Calculated properties

tetragonal Sr2CoH5 in I4mm by PBE → unit cell volume 208.0 Å³, number of formula units Z 2
orthorhombic Fe8CH in Immm by r2SCAN → unit cell volume 205.2 Å³, number of formula units Z 2
α-potassium borohydride in F-43m by PBE → unit cell volume 301.8 Å³, number of formula units Z 4
monoclinic Ca2HfWO6 in P2_1/c by r²SCAN+U → unit cell volume 248.0 Å³, number of formula units Z 2
trigonal Cs3KHgSe3 in P31c by r²SCAN+rVV10 → unit cell volume (16 atoms) 620.3 Å³
orthorhombic BaIn2Ga in Amm2 by PBEsol → unit cell volume 439.2 Å³, number of atoms in the cell 16
tetragonal HfTaSi in I4/mmm by r²SCAN+rVV10 → unit cell volume (Z = 4) 211.1 Å³
tetragonal Ag2HgGeSe4 in I-42m by HSE06+D3 → unit cell volume 407.2 Å³, number of formula units Z 2, volume per atom 25.45 Å³
monoclinic CoFe in C2/m by PBE → unit cell volume (12 atoms) 138.2 Å³
monoclinic Y7Cu16Sc8GaTe32 in Cm by HSEsol → unit cell volume (128 atoms) 3405 Å³
trigonal Hg2AsBr in P3m1 by PBE → unit cell volume (Z = 1) 116.7 Å³
trigonal VTa5C6 in P-3m1 by r2SCAN → unit cell volume (Z = 1) 129.3 Å³, volume per atom 10.77 Å³